CoHfCl6 (C2/c) / r2SCAN+U+rVV10 / magnetic moment 0.00 μB per formula unit
cubic Laves phase YAl2 / r2SCAN meta-GGA / magnetic moment 0.00 μB per formula unit
YZr4Ni5Sn5 (R3m) / DFT (PBE) / magnetic moment 0.00 μB/formula unit
ScCrAs2 (R-3m) / r2SCAN meta-GGA / magnetic moment 2.90 μB per formula unit
VAl8 (I4/mmm) / r2SCAN meta-GGA / net moment 0.00 μB/formula unit
Mg2ScSbO6 (#146) / r2SCAN+rVV10 / net moment 0.00 μB/formula unit
MnAl2Cl8 (#15) / r2SCAN+U+rVV10 / total magnetic moment per formula unit 0.00 μB
Cr2CoGa (P2/m) / r2SCAN meta-GGA / magnetic moment per formula unit 0.00 μB
KNH2 (#11) / vdW-DF3-opt2 / total magnetic moment per formula unit 0.00 μ_B
Rh2PtSn4 (#166) / r2SCAN meta-GGA / magnetic moment per formula unit 0.00 μB
HgTe (#216) / r2SCAN meta-GGA / net magnetic moment 0.00 μB/formula unit
CsRh2Si2 (#139) / r2SCAN+rVV10 / net magnetic moment 0.00 μB per formula unit